formula & symmetry & theory & average volume per atom [A^3/atom] \\
\hline
Ti-Ni-Zn compound Ti$_3$Ni$_2$Zn & Fd$\bar{3}$m, no. 227 & DFT-r2SCAN & 14 \\